Calculations on Ag3 Mg2 Pd4 in C2/m with r2SCAN meta-GGA yield an average interband ε₂ between 800 and 2500 nm of 25.

Calculations on Co1 F4 Sr1 in P21 with r2SCAN+U shifted to the HSE06 gap yield a n(589 nm, E ⊥ ab) of 1.50, a n_b(589 nm) of 1.51 and a refractive index along the a axis at 589 nm of 1.53. In the lab, Co1 F4 Sr1 (phase not stated) shows a refractive index of 1.492 (at 589 nm, middle principal value).

Calculations on Ni3 O9 Sr4 in P321 with r2SCAN+U and HSE06 yield a frequency of the strongest IR mode of 620 cm⁻¹, an intensity of the strongest IR band of 1626 km/mol, a ΣI_IR of 8800 km/mol and a max. polar LO freq. of 683 cm⁻¹.

With r2SCAN+rVV10, we obtain for C7H11Cl3O in P-1 a V_zz(O) of -18.1 ×10²¹ V/m², an oxygen electric field gradient (EFG) asymmetry parameter of 0.28, an absolute value of the nuclear quadrupole coupling constant of oxygen of 11.2 MHz and a highest ν_NQR(O) of 3.31 MHz.

With r2SCAN+U, we obtain for Cu1 O12 P3 V2 in C2 a V_zz(Cu) of 12.6 ×10²¹ V/m², a copper electric field gradient (EFG) asymmetry parameter of 0.77, an absolute value of the nuclear quadrupole coupling constant of copper of 67.0 MHz and a highest ν_NQR(Cu) of 36.6 MHz.

With r2SCAN meta-GGA, we obtain for the Rh2Sb/Si(100) metal-semiconductor junction an interface energy of -0.63 J m⁻².

With r2SCAN+U+rVV10, we obtain for Cl5 F1 Rb2 V1 in I4mm a computed direct gap E_g^dir of 1.41 eV.

Calculations on Al1 Li1 O8 Se2 in C2/m with r2SCAN meta-GGA yield a lowest Γ-point phonon frequency excluding acoustic modes (imaginary reported as negative) of 127.7 cm⁻¹, a mean clamped-ion dielectric constant of 2.892 and a n_avg (long-wavelength limit, mean over directions) of 1.701.

With r2SCAN+U, we obtain for Cr1 F6 Ni1 in R-3 a magnetization M of 0.0 μB/atom.

Calculations on B2 K2 O6 U1 in R-3m with r2SCAN+U yield an absolute difference between majority- and minority-spin VBM energies of 1.98 eV and a width of the fully spin-polarized energy window above the CBM of 0.87 eV.

With r2SCAN+rVV10, we obtain for the 119Sn Mössbauer resonance in Bi1 Sn2 Sr2 in P4/mbm an isomeric shift of Sn referred to CaSnO3 or SnO2 of 2.17 mm/s, a nuclear quadrupole splitting of Sn of 1.38 mm/s, a V_zz(Sn) of -16.5 ×10²¹ V/m² and a tin electric field gradient (EFG) asymmetry parameter of 0.23.

With r2SCAN meta-GGA, we obtain for Al5 Co6 Mn1 in Cmmm a highest phonon frequency ω_max of 410 cm⁻¹, a ⟨ω_ph⟩ of 268 cm⁻¹, a Debye temperature Θ_D based on the mean phonon frequency ⟨ω⟩ of 515 K, a largest gap in the vibrational density of states (VDOS) of 6 cm⁻¹, a vibrational zero-point energy of 49.9 meV atom⁻¹ and a mass-specific isochoric heat capacity at 298 K of 0.476 J/(g K).